Simulation summary

1. Rh2Ga9 (Pc): r2SCAN meta-GGA compression modulus 100 GPa
2. Ni3Cd2O8 (C2/m): r²SCAN+rVV10 compression modulus 169 GPa